crystal, space group, functional, remark, net magnetic moment [μB per formula unit]
Mo2MnVPt4, Cmmm, DFT-LDA, another spin order may be lower, 2.34